crystal	space group	case	theory	remark	net magnetic moment μ [Bohr magnetons per atom]
K3Na(SO4)2	P-3m1	-	r2SCAN+rVV10	-	0.00
Zr2Ir2Si	C2/c	-	DFT-PBE	-	0.00
Li5CuSe3	Imm2	-	r2SCANh	-	0.00
Cs₃Fe₅O₁₀	P1	-	r2SCAN+U	-	0.00
HfNiZn	P6̄2m	-	DFT-PBE	-	0.00
RbKTc2Cl6	Fm-3m	-	DFT (r2SCAN)	-	0.00
CdGeN₂	Pna2₁	-	r2SCANh	-	0.00
Li₆SrSi₄	R3̄c	-	DFT (r2SCAN)	-	0.00
La₆AsTe₂	P6̄2m	-	DFT-PBE	-	0.00
PtSnSe	R3	-	DFT-PBE	-	0.00
LiMgVO₄	I4̄	-	r2SCAN+D3	-	0.00
TiCoGe	P-62m	-	DFT (r2SCAN)	-	0.00
In5Te6Cl3	Pm	-	r2SCAN+rVV10	-	0.00
MnBO₃	C2/c	-	DFT (r2SCAN)	-	0.00
Mn₂PdF₆	P3̄1m	-	r2SCAN+U	-	0.89
AgAuBr₂	Pccm	-	vdW-DF-cx	-	0.00
cubic SrF₂	Fm3̄m	-	r2SCAN+rVV10	-	0.00
NaU₂Cl₆	P3̄	-	r2SCAN+rVV10	the magnetic order is undecided	0.78
Dy₃Cu₃Sb₄	I4̄3d	-	DFT-PBE	4f moments left out	0.00
HgMoTe	P6₃/mmc	-	r2SCAN+rVV10	-	0.00
SrCu₂O₃	Cmmm	-	vdW-DF-cx	-	0.00
La₃CuAl₅	P6̄2m	-	DFT (r2SCAN)	-	0.00
TiOF2	C2/m	-	DFT (r2SCAN)	-	0.00
Cd₂V₂O₇	C2/m	-	DFT (r2SCAN)	-	0.00
YNi₂Ga₂	I4/mmm	-	DFT (r2SCAN)	-	0.00
TaRuSb	F-43m	-	DFT-PBE	-	0.00
wurtzite InSb	-	-	HSE06+D3	-	0.00
MnAs2O6	P42/mnm	-	r2SCAN+U	-	0.00
CsPb₂F₅	I4/mmm	-	DFT (r2SCAN)	-	0.00
CrCu₂	Fd3̄m	-	DFT-PBE	-	0.00
MnTe	P6₃/mmc	P = 4 GPa	DFT-PBE	-	1.86
GdGa₂	P6/mmm	-	DFT (r2SCAN)	-	0.00